Calculated properties

- Li$_2$CuAl$_3$ [No. 194]: DFT-PBE unit cell volume (Z = 2) 197.3 Å³, volume per atom 16.44 Å³
- Sr$_2$CdPBi [No. 123]: AM05 unit cell volume (5 atoms) 163.3 Å³
- MgSiN$_2$ [No. 160]: r²SCAN+rVV10 unit cell volume (hexagonal axes, Z = 3) 128.9 Å³
- RbKO$_8$Br$_2$ [No. 160]: DFT (LDA) unit cell volume (hexagonal axes, 36 atoms) 641.0 Å³
- ordered WSe$_{1.25}$Te$_{0.75}$ [No. 156]: rev-vdW-DF2 unit cell volume (12 atoms) 268.0 Å³
- MnSb$_4$ [No. 14]: r²SCAN+rVV10 unit cell volume 284.4 Å³, number of formula units Z 2, volume per atom 28.44 Å³
- LaPdP [No. 194]: WC unit cell volume 123.5 Å³, number of atoms in the cell 6
- Nb$_2$O$_5$ [No. 59]: r²SCAN+D3(BJ) unit cell volume (Z = 2) 195.1 Å³
- Ca2SF2 [P-3m1]: vdW-DF-C09 unit cell volume 85.13 Å³, number of formula units Z 1
- NiBTe$_3$ [No. 164]: r²SCAN+rVV10 unit cell volume (10 atoms) 230.1 Å³
- YAl [Cmcm]: WC unit cell volume (8 atoms) 190.8 Å³
- Cs2AuCuTe2 [C2/m]: DFT-PBEsol unit cell volume 500.2 Å³, number of atoms in the cell 12
- ScAlN$_2$ [No. 33]: DFT (LDA) (remark: doubtful: it relaxed to a cell whose proportions differ from the given one's by over 8%) unit cell volume 182.0 Å³, number of formula units Z 4
- Cd3PtGa3Ge2 [P-62m]: CHGNet 0.3.0 (machine-learned potential) unit cell volume 181.7 Å³, number of atoms in the cell 9
- orthorhombic Ba2SiO4 [Pnma]: DFT-PBE unit cell volume 459.5 Å³, number of formula units Z 4
- ordered BaS$_{0.25}$Se$_{0.75}$ [No. 166]: PET-MAD-S 1.6 (machine-learned potential) unit cell volume (hexagonal axes, 24 atoms) 855.0 Å³, volume per atom 35.62 Å³
- Mn$_{24}$Fe$_5$ [No. 42]: DFT-r2SCAN unit cell volume (Z = 4) 1586 Å³
- YAuSb$_2$ [No. 129]: DFT-r2SCAN unit cell volume 194.1 Å³, number of formula units Z 2, volume per atom 24.26 Å³
- Ru$_3$CoAl$_4$ [No. 65]: PET-OMat-S (machine-learned potential) unit cell volume 210.1 Å³, number of formula units Z 2
- Ba$_4$Pd$_3$As$_3$ [No. 38]: DFT-r2SCAN unit cell volume (20 atoms) 568.4 Å³
- Cs$_2$CaMgCl$_6$ [No. 225]: r²SCAN+rVV10 unit cell volume 1121 Å³, number of formula units Z 4
- Ti$_4$NbRuC$_3$N$_3$ [No. 6]: DFT-PBE unit cell volume 122.8 Å³, number of formula units Z 1, volume per atom 10.23 Å³
- AuSnSb [No. 31]: r²SCAN+rVV10 unit cell volume 152.5 Å³, number of formula units Z 2
- BiBr [No. 12]: r²SCAN+D4 unit cell volume (16 atoms) 568.3 Å³